DFT results

PaBa2Br8 (C2/m, #12) | r2SCAN+rVV10 | electron effective mass: 5.80 m₀
CdAgBaCl6 (C2, #5) | r2SCAN+rVV10 | electron density-of-states effective mass: 11 m₀ | effective conduction band density of states (300 K): 9.2e+20 cm⁻³ | energy of the next same-spin conduction band above the lowest conduction band: 3.53 eV | effective mass of a hole (m*h): 6.4 m₀ | mdh*: 6.5 m₀ | valence band effective density of states Nv at 300 K: 4.1e+20 cm⁻³
Y2NiTiO6 (P21/c) | r2SCAN+U | elastic tensor component C44: 116 GPa | elastic tensor component C55: 85.4 GPa | elastic tensor component C66: 87.4 GPa | elastic tensor component C15: -0.7 GPa | elastic tensor component C25: -3.7 GPa | elastic tensor component C35: 9.8 GPa
CaPdPtGe2 (P4/nmm) | r²SCAN | Ge 4p electron count per atom (filled states): 3.0 | occupied Ge 4p band center relative to the Fermi level: -3.57 eV
Li4Ti5O12 (C2/c) | r2SCAN+U | enthalpy of formation: -3.05 eV per atom
AlNbSc2B8 (P6/mmm, #191) | r²SCAN | ρ: 4.39 g/cm^3 | signed distance to the hull of all other phases (positive above): 44 meV/atom | cohesion energy: 6.33 eV per atom | density of states at the Fermi energy: 0.18 per eV per atom
Mo3Y2O12 (P-42_1m, #113), Zr_Y defect, at the allowed chemical potentials that minimize its formation energy | r2SCAN with HSE06 band edges (remark: further charges may be stable) | midgap formation energy: -0.13 eV
Ti3TaN4 (Pm-3m), (100) surface, sites: 2 | RPA, on RPBE's structures | E_ads^RPA(CO): -0.81 eV
CuBiS2 (Pnma, #62) | r2SCAN and r2SCAN+rVV10 | highest longitudinal-optic (LO) polar mode frequency: 329 cm^-1
Nb6EuK2F18 (R-3, #148), Eu-151 Mossbauer data | r²SCAN | isomer shift (IS) at the Eu site relative to EuF3: -12.6 mm/s | nuclear quadrupole coupling constant of europium: -1.18 mm/s | europium electric field gradient (Vzz): -0.94 ×10²¹ V/m² | europium electric field gradient (EFG) asymmetry parameter: 0.00
NbHfC (P3m1) | GGA-PBEsol | lowest zone-centre optic mode frequency (negative when imaginary): 137.8 cm^-1
C4H8CoO7 (P-1, #2) | r2SCAN+U+rVV10 | Pugh's ductility index (B/G): 2.57 | longitudinal sound velocity: 5.14 km s⁻¹ | transverse acoustic velocity: 2.60 km s⁻¹ | mean sound velocity vm: 2.92 km s⁻¹ | Debye temperature (ΘD): 416 K | κph,min: 1.3 W m⁻¹ K⁻¹
chalcopyrite-type ZnGeP2 | HSE06 | calculated bandgap energy: 1.91 eV; vs measured: band gap = 2.2 eV
GaIn5Ca2 (I4/mmm, #139) | r²SCAN | ħω_p: 7.15 eV | vF,rms: 10.7 ×10⁵ m/s | ρλ: 10.8 ×10⁻¹⁶ Ω m² | minimum plasma frequency: 7.11 eV | maximum plasma energy ħω_p: 7.23 eV | best-axis ρλ: 10.4 ×10⁻¹⁶ Ω m²
RuMnGdSi2 (I-4m2, #119), constrained to the GdMnRuGe2 lattice | PBEsol+DMFT | largest screened d-shell local moment in the paramagnetic phase: 2.683 Bohr magnetons | maximum short-time (τ = 0) d-shell moment: 3.042 Bohr magnetons
InMnY2C (P4/mmm, #123) | r²SCAN (remark: metallic, and in good metals electrons carry most of the heat) | Pugh's ductility index (B/G): 1.42 | longitudinal sound velocity: 5.36 km s⁻¹ | transverse acoustic velocity: 3.23 km s⁻¹ | mean sound velocity vm: 3.57 km s⁻¹ | Debye temperature (ΘD): 391 K | κph,min: 0.89 W m⁻¹ K⁻¹